DFT results

| compound | space group | functional | remark | result |
|---|---|---|---|---|
| Sr$_2$NCl | R$\bar{3}$m | DFT-PBE | - | unit cell volume (hexagonal axes) 282.8 Å³; number of formula units Z 3; volume per atom 23.57 Å³ |
| HfPtSi | F-43m | DFT-PBE | - | unit cell volume (Z = 4) 227.8 Å³ |
| orthorhombic BaI$_2$ | Pnma | AM05 | - | unit cell volume 505.4 Å³; number of formula units Z 4 |
| NbVMo$_2$F$_{12}$ (niobium vanadium molybdenum fluoride) | I4/mmm | PET-OMat-S (machine-learned potential) | not the ground state | unit cell volume 577.1 Å³; number of atoms in the cell 32; volume per atom 18.03 Å³ |
| Ta$_3$Cr$_2$NbC$_6$ (tantalum chromium niobium carbide) | Pmm2 | DFT-PBEsol | - | unit cell volume 123.9 Å³; number of atoms in the cell 12 |
| EuOHF | C2/m | DFT-r2SCAN | - | unit cell volume (Z = 4) 221.9 Å³ |
| EuHCl | P4/nmm | DFT-HSE06 | - | unit cell volume 115.2 Å³; number of atoms in the cell 6; volume per atom 19.21 Å³ |
| HgMn6O13 | P-1 | r²SCAN+U | - | unit cell volume (Z = 2) 476.0 Å³ |